Simulation summary

Rb<sub>2</sub>AgCrSe<sub>4</sub> [#70] by HSE06 => computed band-gap energy 0.47 eV
Ba<sub>2</sub>ScAsO<sub>6</sub> [#225], Ge<sub>As</sub> defect, 1 in 4 by PBEsol => substitution energy E<sub>sub</sub> 0.32 eV
Rh2AgIn [P4/mmm], on the lattice of Rh2ZnIn by r2SCAN (remark: without LO-TO splitting) => highest-frequency Γ mode without LO–TO splitting 232 1/cm
CuAu-I ordered InGaAs2 [P-4m2], Si on In's site next to a vacancy of Ga, an ordered alloy by HSE06 (remark: Si_In–v_Ga(0) may not be converged; Si_In–v_Ga can rearrange into a lower defect) => net spin moment at charge 0 0 Bohr magnetons
W<sub>2</sub>CuAl [#47] by PBEsol (remark: without LO-TO splitting) => highest-frequency Γ mode without LO–TO splitting 355 1/cm
CuCoAlSe<sub>4</sub> [#91], at 300 K by r2SCAN (remark: metallic, and in good metals electrons carry most of the heat; the lattice part leaves out scattering by electrons, so may be too high) => κ<sub>L</sub> along a in a single 100 nm grain 3.8 W/(m K), b-axis lattice thermal conductivity of a single 100 nm grain 3.8 W/(m K), intragrain lattice thermal conductivity along c for a grain size of 100 nm 4.0 W/(m K)
Sr<sub>2</sub>B<sub>2</sub>O<sub>5</sub>(001) with a MnIr(112) overlayer by r2SCAN+rVV10 with HSE06 band edges (remark: this method failed a lab check: a barrier's change between two metals on one substrate) => n-type Schottky barrier 2.16 eV, p-type Schottky barrier 4.01 eV
Pd3Sn2Sb [Cmcm] by r2SCAN => NN Pd–Sb separation 2.70 Å, NN Pd–Sn separation 2.73 Å
Sc<sub>4</sub>Ni<sub>2</sub>Ru [#166] by r2SCAN => density of states at the Fermi level 0.53 per eV per atom
La12Co6In [Im-3] by r2SCAN + spin-orbit coupling => MAE/V 0.073 MJ/m³, magnetocrystalline anisotropy energy 0.040 meV per magnetic atom
Cs2HfCl6 [Fm-3m] by PBEsol => Γ-point frequency of the computational cell's topmost phonon branch 322.6 1/cm
TiZnGa<sub>2</sub> [#123] by r2SCAN => C<sub>abs</sub>/V of a small sphere in water (400–700 nm) 11 μm²/μm³, C<sub>abs</sub>/V of a small sphere in water (700–1350 nm) 6.0 μm²/μm³
CdGa<sub>4</sub>P<sub>4</sub>S [#160], C<sub>P</sub> defect, site 3a at 0 0 0.25, in the growth that favours it most by r2SCAN with HSE06 band edges => formation energy (E<sub>F</sub> = E<sub>g</sub>/2) 1.04 eV
RbCrP2Se3S4 [C2] by r2SCAN+rVV10 shifted to the HSE06 gap => c-axis refractive index at 589 nm 2.40, RI at 589 nm (along b) 2.57, refractive index at 589 nm normal to the bc plane 2.72
KZnAs [#129] by r2SCAN+rVV10 => ρ<sub>calc</sub> 4.20 g/cc, ΔE vs. competing phases 29 meV per atom, cohesive energy per atom 2.45 eV atom⁻¹
ScMgPdAu [F-43m] by r2SCAN => ε<sub>1</sub> at 633 nm -6.5, imaginary permittivity ε″ at 633 nm 5.2
Ni<sub>2</sub>V<sub>8</sub>O<sub>15</sub> [#15] by r2SCAN, from the optical spectrum => intraband plasma frequency 0.63 eV
La<sub>5</sub>Ga<sub>5</sub>Al<sub>2</sub> [#12] by r2SCAN => average volume per atom 26.1 Å³ per atom
Pt<sub>3</sub>AgP [#12] by r2SCAN => plasma frequency 4.25 eV, root mean square (RMS) electron velocity on the Fermi surface 6.02 ×10⁵ m/s, electrical resistivity times electron MFP 17.7 ×10⁻¹⁶ Ω m², lowest plasma frequency ω<sub>p</sub> 3.81 eV, maximum plasma energy ħω_p 4.80 eV, ρ × λ (best axis) 13.6 ×10⁻¹⁶ Ω m²
K2BaCdAs2 [Pmc21] by r2SCAN+rVV10 => electron effective mass along the a axis 0.11 m_e, electron mass parallel to the c-axis 0.16 m_e, electron m* (∥ b) 0.19 m_e
Rb<sub>2</sub>MnI<sub>4</sub> [#139] by HISS (remark: doubtful) => m<sub>h</sub>* (harmonic average over directions) 1.401 m_e
Zr<sub>2</sub>GeN [#194] by SevenNet-l3i5 (machine-learned potential) => single-crystal elastic constant C44 77.38 GPa, Poisson's ratio (Voigt–Reuss–Hill average) 0.342, longitudinal acoustic velocity (polycrystalline average) 6.173 km/s, v<sub>t</sub> (polycrystal) 3.022 km/s, θ<sub>D</sub>^el 401.8 K
Ag<sub>6</sub>Au<sub>5</sub>Ga [#12] by r2SCAN => Ga 4p orbital occupancy per atom 2.6, E<sub>F</sub>-referenced center of mass of the occupied Ga 4p partial DOS -3.81 eV
strontium selenite [#11], H<sub>i</sub> defect by HSE06 => (+/−) transition level above the valence band 3.22 eV, (+/−) transition level below the conduction band 1.93 eV